theta-alumina by PET-MAD-S 1.6+D3(BJ) (machine-learned potential) -> cell volume (20 atoms) 185.6 Å³, volume per atom 9.279 Å³